{"formula": "Rb₂(OH)Br", "sg": "P2₁/m", "case": "V_O center", "xc": "r2SCAN+rVV10 with HSE06 band edges", "remark": "further charges may be stable", "zero-phonon line for electron capture in charge state +2 [eV]": 3.01, "structural relaxation energy after a defect of charge +2 captures an electron [eV]": 1.96, "free-to-bound emission peak (radiative electron capture, initial q = +2) [eV]": 1.05, "FWHM at 300 K of the luminescence from electron capture by a centre of charge +2 [eV]": 0.75}
{"formula": "Pu2Ni4GaSi3", "sg": "P-4m2", "xc": "r2SCAN meta-GGA", "shortest Ni–Si bond length [Å]": 2.29, "shortest Ni–Ga bond length [Å]": 2.36, "shortest Pu–Si bond length [Å]": 3.04}
{"formula": "La8SnBi5", "sg": "I-4", "xc": "r2SCAN+rVV10", "V/N [Å³ per atom]": 34}
{"formula": "ZnGa2Te4", "sg": "P-42m", "case": "holes", "xc": "r2SCAN + SOC", "remark": "The undoped crystal's own electrons and holes change the coefficient by 10 μV/K or more up to 10¹⁸ per cm³ at 900 K, and the second set's often at heavier doping and lower temperature too. Those values hang on the gap, and on giving electrons and holes the same relaxation time. r2SCAN usually makes a gap too narrow. HSE06 gives these bands a gap of 1.08 eV", "Seebeck coefficient S at T = 600 K and doping concentration 1e+18 cm⁻³ [uV/K]": 586, "Seebeck coefficient S at T = 600 K and doping concentration 1e+19 cm⁻³ [uV/K]": 392, "Seebeck coefficient S at T = 600 K and doping concentration 1e+20 cm⁻³ [uV/K]": 210, "Seebeck coefficient S at T = 600 K and doping concentration 1e+21 cm⁻³ [uV/K]": 81}
{"formula": "BaGe₇P₁₂", "sg": "R-3", "xc": "HSE06 + SOC", "intrinsic Seebeck coefficient along the a axis at 900 K [uV/K]": 213, "Seebeck coefficient Sc of the undoped material at 900 K [uV/K]": 37}
{"formula": "LaMg₅Rh₆", "sg": "Cmmm", "xc": "r2SCAN meta-GGA", "C_abs/V of a small sphere in water (400–700 nm) [μm²/μm³]": 20, "C_abs/V of a small sphere in water (700–1350 nm) [μm²/μm³]": 5.1}
{"formula": "Sc₃Ga₂Ge₃", "sg": "I4cm", "xc": "r2SCAN meta-GGA", "ΔEf [eV per atom]": -0.7}
{"formula": "TiIr2", "sg": "C2/m", "xc": "r2SCAN meta-GGA", "DOS near EF (about ±0.4 eV) [states/eV per atom]": 0.560}